Computed values

crystal; case; method; remark; lowest stable charge state [e]
m-hafnium dioxide; lutetium incorporated on the hafnium sublattice paired with carbon incorporated on the oxygen sublattice; hybrid DFT (HSE06); shallow levels aren't counted; -3
theta-aluminium oxide; aluminum vacancy paired with gallium incorporated on the aluminum sublattice; hybrid DFT (HSE06); "Ga_Al–v_Al(-3) may not be converged; shallow levels aren't counted"; -3